First-principles data

* ZrTiN2 [P4/mmm, tetragonal]: DFT (PBEsol) volume of the conventional unit cell 42.75 Å³, number of formula units Z 1
* CrAg3Se4 [P-43m]: DFT (PBEsol) unit cell volume 224.2 Å³, number of formula units Z 1, volume per atom 28.03 Å³
* BiAl(AsO3)(BO3) [P2_1, monoclinic]: r2SCAN meta-GGA volume of the unit cell (Z = 2) 284.8 Å³
* trimagnesium diantimonide [Pn-3m, cubic]: PBE+D3 unit cell volume 286.9 Å³, number of formula units Z 2
* InGa3P3Sb [P3m1, trigonal]: BEEF-vdW unit-cell volume (8 atoms) 198.0 Å³
* Mg2SiGeP3Bi [P1, triclinic]: r2SCAN+SOC unit-cell volume (8 atoms) 191.2 Å³
* TaNbN [P31m, trigonal]: DFT (PBEsol) unit cell volume 118.3 Å³, number of atoms in the cell 9
* Sn2GeSiO8 [C2/m, monoclinic]: vdW-DF-C09 cell volume V 255.7 Å³, number of formula units Z 2
* PbZn6S7 [R3m, rhombohedral]: DFT-LDA cell volume V (hexagonal axes) 844.1 Å³, number of formula units Z 3
* ZrTiZnIn [P4mm, tetragonal]: r2SCAN meta-GGA unit cell volume 74.32 Å³, number of atoms in the cell 4
* rock-salt barium monoselenide: PBE+D4 conventional cell volume 286.3 Å³, number of formula units Z 4
* SrGa2Al3 [C2/m, monoclinic]: r2SCAN meta-GGA conventional cell volume (Z = 4) 497.8 Å³
* PbSiGe4 [Cc, monoclinic]: PET-OMat-S (machine-learned potential) cell volume 621.6 Å³, number of atoms in the cell 24
* SrLaIn [P63/mmc]: r2SCAN meta-GGA conventional cell volume 208.1 Å³, number of formula units Z 2
* 2H delafossite silver aluminum oxide: DFT-LDA conventional cell volume (8 atoms) 85.65 Å³
* NdRh4B4 [P42/nmc]: r2SCAN meta-GGA unit-cell volume (18 atoms) 214.2 Å³, volume per atom 11.90 Å³